Calculated properties

## boron oxide-II
PBE0 results
total spin moment per formula unit: 0.00 μB